First-principles data

When interstitial H in CdInAsS (R3m) is calculated with HSE06, the transition level above valence band (+1/0) is 0.91 eV and the transition level below conduction band (+1/0) is 0.00 eV.

We ran HSE06 on a magnesium-for-copper substitution (MgCu) in GaCuOS (P2_1/c, monoclinic) and found that its transition level above valence band (+1/0) is 1.31 eV and its transition level below conduction band (+1/0) is 0.03 eV.

We ran HSE06 on a silicon-for-boron substitution (SiB) in CoBO3 (R-3c, rhombohedral) and found that its transition level above valence band (+1/0) is 0.85 eV and its transition level below conduction band (+1/0) is 2.41 eV.

When the carbon–iron complex (C_Si–Fe_i) in Si is calculated with r2SCAN, the transition level above valence band (+1/0) is 0.23 eV.

We ran HSE06 on a palladium vacancy (VPd) in PdRb3H5 (P4/mbm, tetragonal) and found that its transition level above valence band (+2/0) is 1.98 eV, its transition level below conduction band (+2/0) is 1.82 eV, its transition level above valence band (0/-2) is 3.36 eV and its transition level below conduction band (0/-2) is 0.45 eV.

When Zr on La's site in La(CN2)Cl (P21/m) is calculated with HSE06, the transition level above valence band (+1/0) is 3.25 eV, the transition level below conduction band (+1/0) is 1.41 eV, the transition level above valence band (0/-1) is 3.62 eV, the transition level below conduction band (0/-1) is 1.04 eV, the transition level above valence band (-1/-3) is 3.96 eV and the transition level below conduction band (-1/-3) is 0.70 eV.

When a fluorine-for-selenium substitution (FSe) in Sn2InBi3Se8 (C2/m, monoclinic) (site 4i at 0.12 0 0.46) is calculated with r2SCAN+rVV10 with HSE06 band edges, the transition level above valence band (+1/0) is 0.65 eV and the transition level below conduction band (+1/0) is 0.00 eV.

When an iron-for-copper substitution (FeCu) in AlHg2CuTe4 (Pmn2_1, orthorhombic) is calculated with r2SCAN+rVV10 with HSE06 band edges, the transition level above valence band (+1/0) is 0.67 eV and the transition level below conduction band (+1/0) is 0.34 eV.

We ran r2SCAN with HSE06 band edges on a magnesium-for-copper substitution (MgCu) in Cu3Ag3P2S8 (P1, triclinic) (site 1a at 0.49 0.84 0.25) (remark: further charges may be stable) and found that its transition level above valence band (+1/-1) is 2.04 eV and its transition level below conduction band (+1/-1) is 0.29 eV.

When a zinc-on-tin antisite defect (ZnSn) in SnZnBaS4 (Fdd2, orthorhombic) (site 16b at 0.07 0.38 0.29) is calculated with r2SCAN+rVV10 with HSE06 band edges (remark: further charges may be stable), the transition level above valence band (+2/0) is 0.52 eV, the transition level below conduction band (+2/0) is 2.89 eV, the transition level above valence band (-1/-2) is 1.86 eV and the transition level below conduction band (-1/-2) is 1.56 eV.

When a carbon-for-nitrogen substitution (CN) in La4N2Se3 (C2/c, monoclinic) is calculated with r2SCAN+rVV10 with HSE06 band edges, the transition level above valence band (+3/+2) is 1.48 eV and the transition level below conduction band (+3/+2) is 0.91 eV.

When a chlorine-for-sulfur substitution (ClS) in Hf2TeS6 (C2/m, monoclinic) (site 4i at 0.49 0 0.74) is calculated with r2SCAN+rVV10 with HSE06 band edges, the transition level above valence band (+1/-1) is 1.35 eV and the transition level below conduction band (+1/-1) is 0.40 eV.

When a selenium-on-oxygen antisite defect (SeO) in Tb3ONSe2 (C2/m, monoclinic) is calculated with HSE06 (remark: 4f levels left out), the transition level above valence band (+2/0) is 1.17 eV and the transition level below conduction band (+2/0) is 1.77 eV.

When a zirconium-for-cadmium substitution (ZrCd) in wurtzite CdSe (P6_3mc, hexagonal) is calculated with DD-RSH-CAM (remark: further charges may be stable), the transition level above valence band (+2/+1) is 1.75 eV and the transition level below conduction band (+2/+1) is 0.36 eV.

We ran HSE06 on a tellurium vacancy (VTe) in Cd4Te3Se (Pmm2, orthorhombic) (site 1c at 0.5 0 0.26) (remark: further charges may be stable) and found that its transition level above valence band (+2/0) is 0.99 eV and its transition level below conduction band (+2/0) is 0.40 eV.

We ran HSE06 on Nb on Hf's site in BaHf2O5 (C2/m) (site 4i at 0.46 0 0.29) (remark: further charges may be stable) and found that its transition level above valence band (+1/0) is 3.64 eV, its transition level below conduction band (+1/0) is 1.47 eV, its transition level above valence band (0/-1) is 4.51 eV and its transition level below conduction band (0/-1) is 0.60 eV.

When the hafnium–magnesium complex (HfIn–MgIn) in bixbyite In2O3 (Ia-3, cubic) is calculated with PBE0, the transition level above valence band (+1/0) is 0.79 eV.

We ran HSE06 on H on N's site in amorphous Si2N2O (mean over sites) (remark: this method failed its lab check in oxides; a learned potential made the glass) and found that its transition level above valence band (+2/+1) is 1.59 eV, its transition level below conduction band (+2/+1) is 3.10 eV, its transition level above valence band (+1/0) is 1.42 eV, its transition level below conduction band (+1/0) is 3.26 eV, its transition level above valence band (0/-1) is 3.79 eV and its transition level below conduction band (0/-1) is 0.90 eV.

When an iron-for-silicon substitution (FeSi) in amorphous O-Zr-Si (16.7 at.% Zr and 16.7 at.% Si, balance O) (mean over sites) is calculated with HSE06 (remark: this method failed its lab check; a learned potential made the glass; the carrier often lies away from the defect), the transition level above valence band (+1/0) is 1.03 eV, the transition level below conduction band (+1/0) is 4.54 eV, the transition level above valence band (+1/-1) is 1.24 eV and the transition level below conduction band (+1/-1) is 4.33 eV.

We ran HSE06 on the carbon interstitial (C_i) in amorphous O-Zr (33.3 at.% Zr, balance O) (mean over sites) (remark: this method failed its lab check; a learned potential made the glass) and found that its transition level above valence band (+4/+2) is 2.94 eV, its transition level below conduction band (+4/+2) is 2.26 eV, its transition level above valence band (+2/0) is 3.67 eV, its transition level below conduction band (+2/0) is 1.54 eV, its transition level above valence band (0/-2) is 3.68 eV and its transition level below conduction band (0/-2) is 1.52 eV.

When Nb on Ti's site in SrTiSiO5 (C2/c) is calculated with HSE06 (remark: further charges may be stable), the transition level above valence band (+1/0) is 3.79 eV and the transition level below conduction band (+1/0) is 0.73 eV.

When a gallium vacancy (VGa) in Al3GaAs4 (P-43m, cubic) is calculated with HSE06, the transition level above valence band (0/-1) is 0.61 eV, the transition level below conduction band (0/-1) is 1.29 eV, the transition level above valence band (-1/-2) is 1.02 eV, the transition level below conduction band (-1/-2) is 0.88 eV, the transition level above valence band (-2/-3) is 1.20 eV and the transition level below conduction band (-2/-3) is 0.70 eV.

We ran r2SCAN on the arsenic–vacancy complex (AsSi–VSi) in zincblende SiGe (F-43m, cubic) (an ordered alloy) (remark: As_Si–v_Si(0) can rearrange into a lower defect; As_Si–v_Si(-1) can rearrange into a lower defect) and found that its transition level above valence band (0/-1) is 0.30 eV.

We ran r2SCAN with HSE06 band edges on a ruthenium vacancy (VRu) in B20 RuGe and found that its transition level above valence band (0/-1) is 0.01 eV, its transition level below conduction band (0/-1) is 0.60 eV, its transition level above valence band (-1/-2) is 0.03 eV and its transition level below conduction band (-1/-2) is 0.58 eV.